SnAu2Na2 (R-3m, #166); r2SCAN; volume of the conventional unit cell (hexagonal axes, 15 atoms) 308.0 Å³; volume per atom 20.53 Å³
Cu8NbTaTi2 (C2/m, #12); GAM; volume of the conventional unit cell 335.7 Å³; number of formula units Z 2
Ga6P5As (P3m1, #156); GFN1-xTB (tight binding); volume of the conventional unit cell 273.1 Å³; number of formula units Z 1
HfSiC2 (R3m, #160); PET-OMat-S (machine-learned potential); volume of the conventional unit cell (hexagonal axes, 12 atoms) 160.2 Å³; volume per atom 13.35 Å³
Ru2LaScO6 (C2/m, #12); r2SCAN; volume of the conventional unit cell (20 atoms) 238.2 Å³
Sc3Sb2Te (Immm); r2SCAN+rVV10; volume of the conventional unit cell (Z = 2) 301.9 Å³
Cd4OTe3 (P3m1); SevenNet-0 (machine-learned potential); volume of the conventional unit cell 247.2 Å³; number of atoms in the cell 8
Sn2Si (P-3m1, #164); r2SCAN; volume of the conventional unit cell (Z = 2) 179.7 Å³
Rb6Ba2CaI12 (R-3); r2SCAN; volume of the conventional unit cell (hexagonal axes, 63 atoms) 3027 Å³; volume per atom 48.05 Å³
MgZn3O4 (Cm); PBE; volume of the conventional unit cell 196.8 Å³; number of formula units Z 2
Li3Se4 (P1, #1); r2SCAN+rVV10; volume of the conventional unit cell 302.1 Å³; number of formula units Z 2; volume per atom 21.58 Å³
AgMoHf2 (P4/mmm, #123); MACE-MPA-0 (machine-learned potential); volume of the conventional unit cell (4 atoms) 76.66 Å³
CrRu3 (Pmmn); r2SCAN+rVV10; volume of the conventional unit cell 103.4 Å³; number of formula units Z 2
IrSrSb2 (Immm, #71); r2SCAN+rVV10; volume of the conventional unit cell 789.4 Å³; number of atoms in the cell 32
InK2CsCl4 (P2/m, #10); PET-OMAD-S (machine-learned potential); volume of the conventional unit cell (8 atoms) 264.4 Å³
Zn5S4Se (I-4, #82); PBEsol; volume of the conventional unit cell (20 atoms) 396.2 Å³
AuLa (Cmcm, #63); PBEsol; volume of the conventional unit cell (Z = 4) 212.9 Å³
Pb3AgSc5 (P6_3/mcm, #193); r2SCAN; volume of the conventional unit cell 415.3 Å³; number of atoms in the cell 18; volume per atom 23.07 Å³
Tl3AsS4 (I-43m, #217); r2SCAN+rVV10; volume of the conventional unit cell (16 atoms) 437.0 Å³
RhCu (P4mm); r2SCAN; volume of the conventional unit cell (6 atoms) 76.37 Å³; volume per atom 12.73 Å³
lunar caustic (R-3c, #167); PBEsol+D3(BJ); volume of the conventional unit cell (hexagonal axes) 372.6 Å³; number of formula units Z 6
ZrMnZn4 (F-43m); LDA; volume of the conventional unit cell (24 atoms) 328.0 Å³
BaSrPCl (P3m1, #156); MS2; volume of the conventional unit cell 145.5 Å³; number of atoms in the cell 4
In2Cu (Cmmm, #65); LDA; volume of the conventional unit cell (Z = 4) 230.9 Å³